DFT results

- manganese nickel germanide Mn2Ni3Ge (space group P63/mmc): HSE06 conventional cell volume (12 atoms) 155.5 Å³, volume per atom 12.96 Å³
- niobium selenide Nb4Se3 (space group R-3m): GFN1-xTB (tight binding) volume of the conventional unit cell (hexagonal axes) 389.0 Å³, number of formula units Z 3
- TiBrCl2 (space group Amm2): r2SCAN+U+rVV10 unit cell volume (Z = 4) 419.7 Å³
- yttrium nickel silicide Y2Ni5Si2 (space group P4/mmm): PBEsol unit-cell volume (Z = 1) 128.3 Å³, volume per atom 14.25 Å³
- Hf2Zr2AsN4Br2 (space group R-3m): r2SCAN+D4 volume of the conventional unit cell (hexagonal axes) 565.3 Å³, number of formula units Z 3, volume per atom 17.13 Å³
- MgHF (space group P4/nmm): r2SCAN volume of the conventional unit cell (Z = 2) 56.48 Å³, volume per atom 9.414 Å³
- barium gallium antimonide BaGa2Sb (space group P4mm): PET-OMat-S (machine-learned potential) unit cell volume 123.9 Å³, number of formula units Z 1
- Ga2ZnGeN4 (space group Pm): optB86b-vdW volume of the conventional unit cell (Z = 1) 93.36 Å³
- Ti2Al3 (space group C2/m): r2SCAN+SOC conventional cell volume 161.0 Å³, number of atoms in the cell 10
- TiMo2B6 (space group R-3m): r2SCAN unit cell volume (hexagonal axes) 234.1 Å³, number of atoms in the cell 27
- molybdenum rhenium telluride MoReTe4 (space group P-6m2): rev-vdW-DF2 unit cell volume (Z = 1) 153.3 Å³, volume per atom 25.55 Å³
- hafnium titanate (space group P2/c): BLYP conventional cell volume (12 atoms) 160.0 Å³
- Ga3PAs2 (space group P3m1): PBEsol+D3(BJ) cell volume (Z = 1) 129.9 Å³
- SnGe3O8 (space group R-3): r2SCAN cell volume V (hexagonal axes) 331.4 Å³, number of formula units Z 3
- calcium cadmium zinc oxide CaCdZn2O4 (space group P3m1): r2SCAN unit-cell volume 115.0 Å³, number of atoms in the cell 8, volume per atom 14.38 Å³
- cesium magnesium hydride Cs2MgH4 (space group I4/mmm): PBEsol cell volume V (14 atoms) 262.0 Å³
- intermetallic Co2FeMg (space group Fm-3m): revPBE cell volume V (16 atoms) 202.4 Å³
- SnHf2GeO8 (space group Cmmm): PET-MAD-S 1.6 (machine-learned potential) unit cell volume 278.3 Å³, number of formula units Z 2
- Ba2SeTe (space group Pmmn): r2SCAN unit cell volume (8 atoms) 322.7 Å³
- Ba4Cl5F3 (space group Pm): SevenNet-0 (machine-learned potential) cell volume V (Z = 1) 320.4 Å³
- intermetallic Ti6TaMoCu4 (space group I4/mmm): PBEsol cell volume (Z = 2) 353.3 Å³
- SnPb4S2Se3 (space group R-3m): r2SCAN volume of the unit cell (hexagonal axes) 837.1 Å³, number of formula units Z 3, volume per atom 27.90 Å³
- Al6N2P3As (space group Cm): PBEsol unit cell volume 401.6 Å³, number of formula units Z 2, volume per atom 16.73 Å³
- titanium dioxide(B): PBE volume of the conventional unit cell 293.1 Å³, number of formula units Z 8, volume per atom 12.21 Å³
- barium hafnium tin oxide Ba3HfSn2O9 (space group P4/mmm): r2SCAN cell volume 213.6 Å³, number of atoms in the cell 15
- La2PAs (space group P4/mmm): PBEsol+D3 volume of the conventional unit cell 108.3 Å³, number of atoms in the cell 4, volume per atom 27.07 Å³
- intermetallic La4GaSn3 (space group Pmm2): r2SCAN cell volume V 250.6 Å³, number of formula units Z 1
- magnesium silver hafnium selenide MgAg2HfSe4 (space group I-4): PET-OMat-S (machine-learned potential) unit cell volume (16 atoms) 446.2 Å³
- cinnabar-type mercury selenide: rev-vdW-DF2 cell volume V (Z = 3) 160.7 Å³
- LaScO3 (space group P-6m2): r2SCAN unit cell volume 93.20 Å³, number of atoms in the cell 5
- thallium cadmium chloride Tl2CdCl4 (space group I4/mmm): PBEsol volume of the unit cell (14 atoms) 410.5 Å³
- aluminum arsenide: PET-OMAD-S (machine-learned potential) unit cell volume (8 atoms) 183.2 Å³